DFT results

EAM (force field) run on Mg6Pd2Cu (P-3m1) finished: volume of the unit cell (9 atoms) = 174.4 Å³, volume per atom = 19.38 Å³
GGA-PBEsol run on chalcopyrite CdSnSb2 finished: volume of the unit cell (16 atoms) = 543.0 Å³
r2SCAN+rVV10 run on C24H26N4O14Zn (No. 2) finished: volume of the unit cell = 629.3 Å³, number of formula units Z = 1
r²SCAN run on InAgSeTe (No. 166) finished: volume of the unit cell (hexagonal axes, Z = 6) = 649.2 Å³, volume per atom = 27.05 Å³